Calculated properties

- InTiSe2 (P-6m2): DFT (r2SCAN) In 5s orbital occupancy per atom 1.4, occupied In 5s band center relative to the Fermi level -4.51 eV, In 5p orbital occupancy per atom 1.5, Ti 3d orbital occupancy per atom 2.8, occupied Ti 3d band center relative to the Fermi level -2.40 eV, Se 4p orbital occupancy per atom 4.5
- trigonal Ru₂ZnO₆ (P321, No. 150), at 600 K: DFT (r2SCAN) Λ_median of heat-carrying phonons 32 nm, v_median of heat-carrying phonons 3.8 km/s, median lifetime of heat-carrying phonons 8.3 ps
- triclinic C₁₅H₁₁N₅O (P-1, No. 2): r2SCAN+rVV10 mean Bader atomic volume of carbon 10.3 Å3, mean Bader atomic volume of hydrogen 6.1 Å3, mean Bader atomic volume of oxygen 12.8 Å3, mean Bader atomic volume of nitrogen 14.0 Å3
- MoSiGe (P3212): PET-MAD-S 1.6 (machine-learned potential) softest optical mode frequency at q = 0 (negative if unstable) 157.5 cm-1
- InP/Al₀.₆₈₇₅In₀.₃₁₂₅P, pseudomorphic on In₀.₆₈₇₅Al₀.₃₁₂₅P(001): HSE06 + SOC conduction band offset ΔEc (positive if lower in InP) 0.184 eV, valence band offset ΔEv (positive if lower in Al0.6875In0.3125P) 0.294 eV, computed band gap Eg of InP 1.41 eV, computed band gap Eg of Al0.6875In0.3125P 1.89 eV
- monoclinic AuAgSr₂O₄ (C2/m, No. 12), +1% biaxial strain in the (100) plane, other dimensions held: hybrid DFT (HSE06) softest optical mode frequency at q = 0 (negative if unstable) 61.99 cm-1
- orthorhombic Ga₂Co₃Ge (Cmmm, No. 65): DFT (r2SCAN) E_f -0.10 eV per atom
- Bi2W2O9 (Pbcn), Bi vacancy, in the growth that favours it most: r2SCAN with HSE06 band edges (remark: further charges may be stable) formation energy for EF in the middle of the band gap 2.73 eV
- Ni2Si on Si(111), with segregated Zn: r2SCAN with HSE06 band edges (remark: this method failed its lab check) Schottky barrier Φn 0.66 eV, Schottky barrier Φp 0.46 eV
- trigonal Na₆OS₂ (P-3m1, No. 164): r2SCAN+D4 (remark: without LO-TO splitting) top zone-centre optical mode 418 cm-1
- alpha-VSr₂O₄ (I4/mmm, No. 139): r2SCAN+U V 3d orbital occupancy per atom 2.9, occupied V 3d band centre relative to the VBM -3.99 eV, O 2p orbital occupancy per atom 5.1, occupied O 2p band centre relative to the VBM -3.61 eV
- tetragonal MnTl₂SiS₄ (I-42m, No. 121), on the lattice of Tl2MnSiSe4: hybrid DFT (HSE06) ⟨dNN⟩ 2.483 Å, mean distance between the sulfur site and the 2 closest atoms 2.343 Å
- MnSO4·4H2O (P21/c): r2SCAN+U+rVV10 Mn 3d orbital occupancy per atom 5.2, occupied Mn 3d band centre relative to the VBM -1.79 eV, H 1s orbital occupancy per atom 0.4, occupied H 1s band centre relative to the VBM -8.09 eV, S 3p orbital occupancy per atom 1.2, occupied S 3p band centre relative to the VBM -7.27 eV
- tetragonal AlCu₃ (I4/mmm, No. 139), no spin: DFT (r2SCAN) atomic volume 12.0 Å³/atom
- orthorhombic NiW (Pmma, No. 51): hybrid DFT (HSE06) atomic volume 13.0 Å³/atom
- cubic CoCsBr₃ (Pm-3m, No. 221): DFT (r2SCAN) (remark: not the ground state) density of states within about 0.4 eV of the Fermi energy 0.867 states/eV per atom, spin polarization near the Fermi level -75.17 %, Hill shear modulus 9.19 GPa, isotropic Young's modulus in the Voigt–Reuss–Hill (VRH) scheme 25.41 GPa, maximum spin magnetic moment on a single atom 2.543 Bohr magnetons, polycrystalline Poisson's ratio ν (Hill average) 0.382